Calculated properties

Within SevenNet-0 (machine-learned potential), orthorhombic NiV2Si2 in No. 71 is found to have a unit-cell volume of 127.0 Å³, a number of atoms in the cell of 10 and a volume per atom of 12.70 Å³.
orthorhombic Ni2V3MgB4 in No. 47 was studied in PBE, where its unit-cell volume equals 100.8 Å³ and its number of atoms in the cell equals 10.
trigonal AlGa5As6 in No. 156 was studied in GFN1-xTB (tight binding), where its unit-cell volume (Z = 1) equals 283.9 Å³.
tetragonal Pt7VGe2 in No. 139 was studied in r2SCAN (remark: doubtful), where its unit-cell volume (Z = 2) equals 318.6 Å³.